DFT results

* Y2Mg3P4 (space group P2/m): r2SCAN+rVV10 E_form -1.3 eV atom⁻¹
* LaBi2IO8 (space group Cmmm): r²SCAN energy above the hull (EAH) 85 meV/atom, E_coh 4.12 eV atom⁻¹, density ρ 7.08 g cm⁻³, formation enthalpy with spin-orbit coupling -1.328 eV atom⁻¹
* NiCr3(PO4)6 (space group P1): r2SCAN+U mean Bader effective charge QB of Ni 1.65 e, mean Bader effective charge QB of Cr 2.26 e, mean Bader effective charge QB of P 3.90 e, mean Bader effective charge QB of O -1.33 e
* Fe2OF3 (space group Cm, monoclinic): r2SCAN+U Curie temp. 209 K, molecular-field ordering temperature 465 K, asymptotic Curie temperature -592 K, bandwidth of the spin-wave dispersion 60 meV
* chekhovichite (Bi2Te2O5(TeO3)2), Te antisite on the Bi site, at (0.14, 0.12, 0.08), Wyckoff 4e, for the growth condition that minimizes the defect's E_f: r2SCAN with HSE06 band edges (remark: further charges may be stable) defect formation energy E^f for a mid-gap Fermi level 0.16 eV
* W2As2Se (space group R-3m, rhombohedral): rev-vdW-DF2 E_form 0.3 eV atom⁻¹
* half-Heusler TiCoAs: TASK (remark: doubtful) reciprocal of the direction-averaged inverse hole effective mass 0.615 m0
* Ag5SiO4 (space group Pnnm, orthorhombic): r²SCAN lightest principal electron mass 0.58 m0, heaviest principal electron mass 0.74 m0, interband spacing to the next-higher band at the electron band edge 0.00 eV, smallest splitting between the lowest and next conduction bands near the conduction band minimum 0.00 eV, absolute CBM offset between spin channels 0.00 eV, hole effective mass in the lightest direction 1.47 m0